## Ti3AlGe2 (P63/mmc)
optB88-vdW results
volume of the conventional unit cell (12 atoms): 219.2 Å³

## K3SbTe3 (P213)
r2SCAN results
unit cell volume (Z = 4): 1144 Å³

## Bi3InTa4O16 (P2)
r2SCAN results
volume of the unit cell (Z = 1): 323.3 Å³
volume per atom: 13.47 Å³

## KSmSe2 (R-3m)
MACE-MPA-0 (machine-learned potential) results
unit cell volume (hexagonal axes): 372.7 Å³
number of atoms in the cell: 12
volume per atom: 31.06 Å³